With r2SCAN meta-GGA, we obtain for Ca2AgRuO6 (R3) (at 300 K) a frequency below which heat is carried (50%) of 57 cm-1 and a frequency below which heat is carried (90%) of 148 cm-1.
Calculations on SrPdGa2Ge (Cmcm, No. 63) with r2SCAN meta-GGA yield a quadrupole coupling size (Pd) of 94.0 MHz, a highest NQR line (Pd) of 28.2 MHz, a field gradient Vzz (Ga) of 2.35 ×10²¹ V/m², a field gradient's asymmetry (Ga) of 0.83, a quadrupole coupling size (Ga) of 9.72 MHz and a highest NQR line (Ga) of 5.39 MHz.
With r²SCAN+D3(BJ)-ATM, we obtain for InSb (I4_1/amd, No. 141) (remark: doubtful) a mean Fermi velocity of 11.32 10⁵ m/s.
Calculations on a (110)-oriented surface of Na4Sr2SiP4 (Cc, No. 9) with r2SCAN meta-GGA (remark: may be polar) yield a surface energy of 0.5 J/m².